DFT results

| crystal | symmetry | case | theory | remark | result |
|---|---|---|---|---|---|
| ordered Cd₀.₅Zn₀.₅S₀.₈₇₅Se₀.₁₂₅ | P3m1, no. 156 | - | Stillinger-Weber (force field) | without LO-TO splitting | ω_max(Γ) 448 cm⁻¹ |
| RbIn(SeO₃)₂ | Pnma, no. 62 | - | r2SCAN | - | m*_DOS (electrons) 0.51 m_0; N_c at 300 K 9.1e+18 cm^-3; CB1–CB2 separation 0.52 eV; effective mass of a hole (m*_h) 5.6 m_0; m*_DOS,h 5.8 m_0; effective density of states at the valence band edge at 300 K 3.5e+20 cm^-3 |
| K2AgAuF6 | I4/mmm | - | r2SCAN | - | V/N 17.5 Å³ per atom |
| Zr₄C₂PS | P6̄m2, no. 187 | - | r2SCAN | metallic, and in good metals electrons carry most of the heat | B/G ratio 1.41; longitudinal sound velocity 7.55 km s⁻¹; sound velocity v_T (shear mode) 4.56 km s⁻¹; average sound velocity 5.04 km s⁻¹; T_D 599 K; minimum lattice thermal conductivity κ_min 1.5 W m⁻¹ K⁻¹ |
| Cs₃ICl₆ | Pbam, no. 55 | - | r²SCAN+rVV10 | - | V_zz(I) -167 ×10²¹ V/m²; asymmetry parameter of the electric field gradient at I 0.05; absolute value of the nuclear quadrupole coupling constant of iodine 2786 MHz; maximum iodine nuclear quadrupole resonance (NQR) frequency 835 MHz |
| Ag3In on SiGe(110) | - | - | r2SCAN | - | interfacial energy 0.78 J/m^2 |
| LiIrGa₂ | Fm3̄m, no. 225 | - | r²SCAN+rVV10 | - | net magnetization 0.00 μ_B/atom |
| Ca₂Rh₂Ga₃Sn | Cm, no. 8 | - | r2SCAN | - | V_zz(Sn) 12.6 ×10²¹ V/m²; asymmetry parameter of the electric field gradient at Sn 0.00 |
| beryllium sulfide (BeS) | P3̄m1, no. 164 | keeping the BeSe lattice | SevenNet-l3i5+D3(BJ) (machine-learned potential) | - | lowest ω_opt(Γ) (< 0 if imaginary) 158.0 cm⁻¹ |
| LiPdCd | P3m1, no. 156 | - | r2SCAN | - | Im ε_inter at ħω = 0.5 eV 26; Im ε_inter at ħω = 0.75 eV 27; Im ε_inter at ħω = 1 eV 14; Im ε_inter at ħω = 1.25 eV 16; Im ε_inter at ħω = 1.5 eV 15; Im ε_inter at ħω = 2 eV 14 |
| La₂PdGa₁₀ | I4/mmm, no. 139 | - | r2SCAN | - | enthalpy of formation -0.59 eV per atom |
| Ru₂ZnGa | I4/mmm, no. 139 | - | r2SCAN | - | density of electronic states g(E) within roughly 0.4 eV on either side of the Fermi level 0.900 states/eV per atom |
| K₂LiScI₂Br₄ | I4/m, no. 87 | +1.5% biaxial strain parallel to (110), zero out-of-plane strain | r²SCAN+rVV10 | - | computed lowest direct bandgap 3.238 eV |
| La₂Pt₃AgAs₄ | P4̄m2, no. 115 | - | r2SCAN | - | Im ε_inter at ħω = 3 eV 13; Im ε_inter at ħω = 5 eV 8.3 |
| Ca₂PtAl₃ | R3̄m, no. 166 | - | r2SCAN | - | free-carrier plasma frequency 5.13 eV; √⟨v_F²⟩ 7.11 ×10⁵ m/s; figure of merit ρ_0λ 13.9 ×10⁻¹⁶ Ω m²; minimum unscreened plasma frequency 4.97 eV; ħω_p (max) 5.20 eV; product of bulk resistivity and mean free path (ρ_0λ) along the optimal axis 13.3 ×10⁻¹⁶ Ω m² |
| Fe8Si2B3 | Pmmn | - | r2SCAN | - | elastic constant C44 99.8 GPa; elastic constant C55 145 GPa; elastic constant C66 139 GPa |
| ZrAlGe | Cmcm, no. 63 | - | r2SCAN | - | V/N 18.3 Å³ per atom |
| HgNpSnBr₆ | P312, no. 149 | - | r²SCAN+rVV10 | - | E_above_hull 152 meV/atom; energy of cohesion 3.10 eV per atom; density ρ 4.92 g/cm^3; formation energy with SOC -1.084 eV per atom |
| Y₆AuS₅ | C2/m, no. 12 | - | r2SCAN | - | Y 4d PDOS at E_F (states/eV/Y atom) 0.55; Au 5d PDOS at E_F (states/eV/Au atom) 0.046; S 3p PDOS at E_F (states/eV/S atom) 0.067 |
| KTP-type KSnO(AsO₄) | - | - | r2SCAN | - | energy offset between the first and second valence bands 0.00 eV |
| CBTSe (BaCu₂SnSe₄) | Ama2, no. 40 | (011) surface, outermost layer Se, subsurface 2 Cu, from the bulk band edges | r²SCAN+rVV10 | - | valence band maximum below the vacuum level 5.13 eV |
| AlMoO(PO₄)₂ | P4/ncc, no. 130 | - | r²SCAN+U | - | average spin moment per Mo atom including induced moments 1 μB |
| BaAl₂SnO₆ | P4/mmm, no. 123 | - | r2SCAN | - | density of electronic states g(E) within roughly 0.2 eV on either side of the Fermi level 0.133 states/eV per atom |
| MgCd₂Te₃ | C222, no. 21 | ordered, space group C222, 13% unlike pairs | PET-MAD-S 1.6 (machine-learned potential) | - | ΔE vs. C2 order 0.777 meV/atom |